Simulation summary

[DFT (r2SCAN)] F6 Ga1 Ta1(110) (space group Fm-3m, no. 225), top layer 2 F, then GaTaF2: E_surf = 0.1 J/m2
[r2SCAN+rVV10] Nb1 Se3(10-1) (space group P2_1/m, no. 11), top layer Se, then 2 Se: E_surf = 0.2 J/m2
[DFT (r2SCAN)] tetragonal Sr2ZnMoO6(100), top layer O, then O: E_surf = 1.0 J/m2
[DFT (r2SCAN)] 2H-YCuO2 (space group P63/mmc), (11-20) surface, 8.8 Å film: E_surf = 1.1 J/m2
[DFT (PBEsol)] HfTi6Sn4 (space group R-3m), (10-11) surface, 9.5 Å film: E_surf = 1.8 J/m2
[hybrid DFT (HSE06)] Ag4 Ga5 Zn2(110) (space group C2/m, no. 12), 8.7 Å slab (remark: doubtful: it includes the strain energy of another functional's geometry): E_surf = 0.6 J/m2
[DFT (r2SCAN)] N7 Ni1 Ti6(112) (space group I4/mmm, no. 139): E_surf = 1.6 J/m2
[DFT (r2SCAN)] Ga1 Mn3 N1(100) (space group Pm-3m, no. 221): E_surf = 1.1 J/m2
[DFT-LDA] KTlI2 (space group R-3m), (11-20) surface, 12.3 Å film: E_surf = 0.2 J/m2
[r2SCAN+rVV10] HgCd4Se5 (space group R3m), (11-26) surface (remark: perhaps lowered by a distortion): E_surf = 0.6 J/m2
[DFT (r2SCAN)] Ge1 Ru1 Sc1(11-21) (space group P-62m, no. 189): E_surf = 1.8 J/m2
[DFT (r2SCAN)] Ta2Ge (space group I4/mcm), (211) surface: E_surf = 2.2 J/m2
[DFT (r2SCAN)] VRh (space group P4/mmm), (001) surface, ending in half a plane of Rh over V: E_surf = 2.8 J/m2
[r2SCAN+rVV10] AlSiCN (space group Pmn21), (100) surface: E_surf = 2.8 J/m2
[DFT (r2SCAN)] KNa2P (space group Fm-3m), (111) surface (remark: may be polar): E_surf = 0.5 J/m2
[DFT (r2SCAN)] Hf5ZnSb3 (space group P63/mcm), (11-20) surface: E_surf = 1.5 J/m2
[DFT (r2SCAN)] Ga1 O3 Rh1(0001) (space group P6_3/mmc, no. 194) (remark: may be polar): E_surf = 1.4 J/m2
[DFT (r2SCAN)] MoZn7 (space group Fm-3m), (100) surface: E_surf = 1.2 J/m2
[DFT (r2SCAN)] Ge7 Ni18 Si2(01-12) (space group R3m, no. 160), NM calculation: E_surf = 1.8 J/m2
[hybrid DFT (HSE06)] Ca1 Pd4 Sn2(101) (space group I4/mcm, no. 140), 14.5 Å slab (remark: doubtful: it includes the strain energy of another functional's geometry): E_surf = 1.1 J/m2
[DFT (r2SCAN)] Fe3 Ni1 Si1(211) (space group P2_13, no. 198): E_surf = 2.3 J/m2
[DFT (r2SCAN)] Ca3 O12 Te2 Zn3(211) (space group Ia-3d, no. 230): E_surf = 1.6 J/m2
[DFT (r2SCAN)] ordered chalcopyrite ZnSnP2(116): E_surf = 0.9 J/m2
[DFT-LDA] La2 Pd2 Pt1(010) (space group Immm, no. 71), 13.3 Å slab (remark: doubtful: it includes the strain energy of another functional's geometry): E_surf = 1.2 J/m2